DFT results

At the r2SCAN level, chalcopyrite AgGaSe$_2$(102) surface (Se-terminated, with Ag$_2$Ga$_2$Se$_2$ beneath) shows an outer atoms move out from slab middle (Se) of 0.39 Å. At the r2SCAN level, orthorhombic Au$_9$La$_3$Pd$_2$ (Immm) shows a reflectance (450 nm) of 46 %, a reflectance (550 nm) of 48 %, a reflectance (633 nm) of 50 % and a reflectance (650 nm) of 50 %. At the r2SCAN level, Nb5Mo3 (P4/mmm) (at 20 GPa) shows a lattice constant a of 3.150 Å, a lattice constant c of 12.63 Å, a density of 9.967 g/cm³, a mean distance to the nearest neighbour of 2.707 Å, a shortest distance from Nb to its first shell of neighbours of 2.700 Å and a longest distance from Nb to its first shell of neighbours of 3.214 Å. At the PET-OMat-S (machine-learned potential) level, gallium replacing cadmium in orthorhombic ordered Mg$_{0.25}$Cd$_{0.5}$Hg$_{0.25}$Te (Amm2) (1 in 8) shows a substitution energy of 0.55 eV. According to HSE06, Li3In3CrCl8 (C2/m) has a calculated band gap of 1.60 eV. According to r2SCAN+rVV10, monoclinic As$_4$CaIn$_2$Sr$_2$ (C2/m) has an energy above hull of 60 meV/atom, a cohesive energy of 3.62 eV/atom and a density of 5.11 g/cm³. At the r2SCAN level, cubic Rh$_6$SiY$_2$ (Fm-3m) shows a field gradient Vzz (Y) of 0.00 ×10²¹ V/m², a field gradient Vzz (Rh) of -3.08 ×10²¹ V/m², a field gradient's asymmetry (Rh) of 0.00 and a field gradient Vzz (Si) of 0.00 ×10²¹ V/m². According to r2SCAN+rVV10, monoclinic Ag$_2$As$_4$Sr$_3$ (C2/m) has an energy of formation of -0.85 eV/atom.